Computed values

Q: What does DFT (r2SCAN) give for the (010) surface of K2Mo2O7 in P-1 (ending in 2 O over K, from the bulk band edges)?
A: The conduction band minimum below the vacuum level is 3.65 eV.

Q: What does DFT (r2SCAN) give for Co₂Y₃Si₄ in C2/m?
A: The atomic volume is 17.7 Å³/atom.

Q: What does DFT (r2SCAN) give for Ga₄PtRh₃La₂ in P-4m2?
A: The reflectivity (450 nm) is 54 %, the reflectivity (550 nm) is 54 %, the reflectivity (633 nm) is 48 % and the reflectivity (650 nm) is 49 %.

Q: What does r2SCAN+U give for Ni₂CoP₂O₈ in P2₁ (at 300 kelvin)?
A: The frequency at 50% cumulative lattice thermal conductivity for 100 nm grains is 82 cm-1 and the frequency at 90% cumulative lattice thermal conductivity for 100 nm grains is 174 cm-1.

Q: What does DFT (r2SCAN) give for Ga₂In₂Sr in I4/mmm?
A: The per-atom electron population of the occupied Ga(4p) states is 2.1 and the occupied Ga 4p band centre relative to E_F is -3.16 eV.

Q: What does hybrid DFT (HSE06) give for the (P_Te + V_Te) complex in cadmium telluride (remark: the host may rearrange around P_Te–v_Te(-1))?
A: The M_tot (q = -1) is 0 μ_B.

Task: estimate the DFT (r2SCAN) result for Ca3MgAu6Ge4 in Imm2.
Answer: calcium 3d density of states at the Fermi energy per eV per calcium atom 0.21, gold 5d density of states at the Fermi energy per eV per gold atom 0.060, germanium 4s density of states at the Fermi energy per eV per germanium atom 0.037 and germanium 4p density of states at the Fermi energy per eV per germanium atom 0.24

Task: estimate the DFT (r2SCAN) result for TlHf₂C in P6₃/mmc.
Answer: dip position in the reflection spectrum 720 nm and reflectivity at the bottom of the spectral dip 50 %

Q: What does DFT (r2SCAN) give for PdTbSb in P6₃/mmc?
A: The product of resistivity and electron mean free path along the least favourable axis is 87.9 ×10⁻¹⁶ Ω m².

Q: What does r2SCAN + spin-orbit coupling give for holes in Ca3Si3O8(OH)2 in P-1 (remark: The holes are so heavy that they may hop rather than move in bands, which the calculation assumes)?
A: The (PF/τ)_max (300 K) is 4.2 ×10¹⁰ W/(m K² s) and the (PF/τ)_max (600 K) is 4.1 ×10¹⁰ W/(m K² s).

Task: estimate the optB86b-vdW result for PbSn2As2 in R-3m.
Answer: atomic volume 26.8 Å³/atom

Task: estimate the SCAN+rVV10 result for MoNbS₃Se in P3m1 (uniaxial [11-20] strain of +0.75%).
Answer: theoretical band gap 0.00 eV

Q: What does DFT (r2SCAN) give for ZrTaCu in P4/nmm?
A: The magnitude of e²qQ/h at the Ta site is 1327 MHz, the highest-frequency Ta NQR line is 284 MHz, the Cu-site V_zz is 0.42 ×10²¹ V/m², the EFG asymmetry (Cu) is 0.00, the magnitude of e²qQ/h at the Cu site is 2.22 MHz and the highest-frequency Cu NQR line is 1.11 MHz.

Q: What does r2SCAN shifted to the HSE06 gap give for Cs3TiOF5 in I4mm?
A: The long-wavelength index of refraction is 1.57, the ion-clamped dielectric constant is 2.46, the optical constant n at 589 nm is 1.58, the Δn(λ → ∞) is 0.092, the birefringence (λ = 589 nm) is 0.100 and the V-number is 59.

Task: estimate the DFT (r2SCAN) result for SrZn2N2 in P-3m1.
Answer: average on-site force constant of Sr 131 N/m, average on-site force constant of Zn 129 N/m and average on-site force constant of N 145 N/m

Q: What does DFT (r2SCAN) give for CsY(BH4)4 in I41/a?
A: The B is 8.3 GPa.